| Formula | Symmetry | Functional | net magnetization after relaxing the spin orientations [T] | m_net per magnetic atom (spins free to rotate) [μ_B] |
|---|---|---|---|---|
| Cu9Mg8Fe3Sb4O27 | P1 | r²SCAN+U | 0.04 | 0.74 |